TiNb6Ga [Amm2], Mo-on-Ti substitution, 1 in every 4 substituted by r²SCAN => density of states within about 0.4 eV of the Fermi level 0.973 states/eV per atom
LaYRu2Co2B4 [C222] by AM05 => density of states within about 0.4 eV of the Fermi level 0.429 states/eV per atom
Mg4La5Ag [P4/mmm], Cu-on-Ag substitution, 1 in every 4 substituted by r²SCAN+D3(BJ)-ATM => density of states within about 0.4 eV of the Fermi level 0.994 states/eV per atom
AuCu4In [F-43m], Sn substituting for In, 1 in 4 by mTASK => density of states within about 0.4 eV of the Fermi level 0.309 states/eV per atom